Calculated properties

At the r²SCAN level, Bi_Si at the C49-TiSi<sub>2</sub>(131)/Si(111) interface (1.3×10¹⁴ atoms/cm²) (remark: an idealized interface; this method failed its lab check) shows an energy on the substitutional site in the interior of Si relative to the main interface site of 1.20 eV, a relative energy ΔE (Si site, Si atomic layer 6, main interface site = 0) of 0.98 eV, an E(Si site, 3rd atomic layer of Si) − E(main interface site) of 0.00 eV, an E<sub>rel</sub> (substitutional, Si atomic layer 2, main interface site = 0) of 0.19 eV, an energy difference ΔE for Si-site substitution in the first Si atomic layer, measured from the main interface site of 0.00 eV and an impurity energy on the silicon sublattice deep inside C49-TiSi<sub>2</sub>, measured from the main interface site of 2.42 eV.
According to r²SCAN, a C dopant on a N site (C<sub>N</sub>) in Ti<sub>5</sub>Ge<sub>3</sub>N [No. 193] (substituted fraction x = 1/4) has a substitutional energy of 1.8 eV.
At the r2SCAN+rVV10 level, AgTcO<sub>4</sub>(001) with a SrO(100) overlayer shows a work of interfacial separation of 0.851 J/m², a shortest nearest-neighbor distance across the interface of 2.39 Å and an interface dipole potential of -2.22 eV.
According to r²SCAN, BaOs<sub>2</sub>O<sub>6</sub> [No. 162] has a Néel point of 396 K, a MFA critical temperature T<sub>c</sub> of 1010 K and a Curie–Weiss temperature of -1080 K.
At the r2SCAN+rVV10 with HSE06 band edges level, the H interstitial (H<sub>i</sub>) in 3R-molybdenum sulfide selenide [No. 160] (growth conditions most conducive to defect formation) (remark: further charges may be stable) shows a formation energy with the Fermi level at midgap of 1.87 eV.
According to r2SCAN with HSE06 band edges, an O dopant on a N site (O<sub>N</sub>) in beta-strontium cyanamide has a zero-phonon line for hole capture in charge state 0 of 2.99 eV, a reorganization energy for hole capture by the q = 0 defect of 2.40 eV, an average phonon energy for hole capture in charge state 0 of 81 meV, a lower-bound Huang-Rhys factor for capture of a hole by the defect with charge 0 of 29.8 and a classical nonradiative hole-trapping barrier (defect charge 0 before capture) of 0.04 eV.
At the r2SCAN with HSE06 band edges level, an Ag vacancy (V<sub>Ag</sub>) in Ag<sub>2</sub>Al<sub>2</sub>SeS<sub>3</sub> [No. 5] (remark: further charges may be stable) shows a (0/-) acceptor level above the valence band of 0.47 eV and a (0/-) acceptor level below the conduction band of 2.44 eV.
According to HSE, Li2GeSiSe4 [Pmn21] has a calculated band gap of 2.0 eV.